First-principles data

Au2 Cu1 F8 (P-1, #2) by r2SCAN+U+rVV10 -> formation energy relative to the convex hull 15 meV per atom, D_calc 6.98 g/cm^3, E_form (SOC) -1.377 eV atom⁻¹
Co8 Ta3 Ti1 (P-4m2, #115), neutral tantalum-site vacancy (next to 12 Co and 4 Ta), 24-atom host supercell by DFT-r2SCAN -> D(E) averaged from about 0.4 eV below to about 0.4 eV above EF 1.087 states/eV per atom, spin polarization near the Fermi level -16.90 %, total spin magnetic moment of the cell 19.38 μ_B, highest spin magnetic moment among all atomic sites 1.508 μ_B
Be1 Ge1 Rb2 Se4 (Fddd, #70) by r2SCAN+rVV10 -> abs(CQ) for Be 0.062 MHz, highest ν_NQR(Be) 0.033 MHz, zz component of the Ge electric-field-gradient tensor in its principal axis system -0.21 ×10²¹ V/m², asymmetry parameter of the electric field gradient at Ge 0.67, abs(CQ) for Ge 0.974 MHz, highest ν_NQR(Ge) 0.156 MHz
Nb1 S1(21-31) surface (P-6m2, #187), Nb termination above S and, on the other side, S termination above Nb by DFT-r2SCAN -> average surface energy 1.08 J m-2, average isotropic surface stress (positive = tensile) 1.4 N/m
Ba1 In2 Sn2 Sr1 (P63/mmc, #194) by DFT-r2SCAN -> R at λ = 450 nm 53 %, R at λ = 550 nm 54 %, R at λ = 633 nm 55 %, R at λ = 650 nm 55 %
Sc2 Se1 Y1 (Cmcm, #63) by DFT-r2SCAN -> 4d orbital population per Y atom (occupied states) 2.2, centre of gravity of the occupied Y 4d states with respect to the Fermi energy -1.40 eV, 3d orbital population per Sc atom (occupied states) 1.9, centre of gravity of the occupied Sc 3d states with respect to the Fermi energy -1.18 eV, 4p orbital population per Se atom (occupied states) 4.6, centre of gravity of the occupied Se 4p states with respect to the Fermi energy -5.13 eV
Ge1 In2 S1 (I-42d, #122), for T = 600 K by r2SCAN+rVV10 -> cutoff frequency for 50% of the phonon heat transport 35 1/cm, cutoff frequency for 90% of the phonon heat transport 89 1/cm
Co5 Fe1(10-10) surface (P-62m, #189), 7.4 Å slab by DFT (LDA) -> magnetic moment 1.81 μB/atom
B1 F4 Li1 (P3121, #152) by DFT-r2SCAN -> frequency of the highest phonon mode 1162 1/cm, frequency of the highest longitudinal optical (LO) mode at the Γ point 1162 1/cm, arithmetic mean of the phonon frequencies 452 1/cm, Debye temperature ΘD based on the mean phonon frequency ⟨ω⟩ 867 K, largest frequency gap in the phonon band structure 233 1/cm, zero-point energy 84.1 meV per atom
C16H38Br2N2O2 (P-1) by r2SCAN+SOC -> energy separation of the spin-split valence bands 0.00 meV, linear-in-k valence-band spin-splitting parameter 0.00 eV Å, conduction-band spin splitting Δc 0.00 meV, conduction band spin splitting parameter αc 0.00 eV Å
Bi1 Te3 Y1 (P21/m, #11), for T = 600 K by r2SCAN+rVV10 -> cutoff frequency for 50% of the phonon heat transport 20 1/cm, cutoff frequency for 90% of the phonon heat transport 70 1/cm
Au2 Ca1 Ge1 S2 Se2 (C2, #5) by DFT-HSE06 -> lattice parameter along the a axis 11.23 angstrom, lattice parameter b 7.139 angstrom, lattice parameter c 6.429 angstrom, D_calc 5.643 g/cm^3, average nearest-neighbour interatomic distance 2.378 angstrom, average distance from Au to its 2 nearest neighbors 2.375 angstrom
Sc10Ge4N3 (I4/mmm) by DFT-r2SCAN -> partial DOS of Sc 3d states at EF per eV and Sc atom 0.91, partial DOS of Ge 4s states at EF per eV and Ge atom 0.009, partial DOS of Ge 4p states at EF per eV and Ge atom 0.12, partial DOS of N 2p states at EF per eV and N atom 0.048
AgH3C5O3S (P-1, #2) by DFT-r2SCAN -> K/μ 2.30, speed of sound (longitudinal) 3.33 km/s, S-wave velocity VS 1.75 km/s, average elastic wave velocity vm 1.95 km/s, Debye temperature 261 K, κph,min 0.76 W/mK
Ti3Nb (Amm2) by MS-PBEl -> calculated band gap Eg 0.00 eV [observed: Ti3Nb (phase not stated): band gap = 0 eV (a metal, no gap)]
Co2 Sb2 Y1 (I4/mmm, #139) by DFT-r2SCAN -> d ln μ/d ln V of the magnetic moment μ 1.14, bulk modulus of elasticity 107 GPa